1. Sc2RuAg2 (space group I4/mmm): r2SCAN L* value 74, CIELAB a* (+ red, − green) 3, CIE b* 0.00, C* 3
2. orthorhombic Y-Sc-Zn compound YScZn4 (space group Immm): r2SCAN L* value 75, CIELAB a* (+ red, − green) 6, CIE b* 14, C* 15
3. hexagonal Ti-Au-Ga compound TiAuGa (space group P63/mmc): r2SCAN L* value 77, CIELAB a* (+ red, − green) 0.00, CIE b* 3, C* 3
4. Sr2Pt2Zn (space group Immm): r2SCAN L* value 70, CIELAB a* (+ red, − green) -3, CIE b* 0.00, C* 3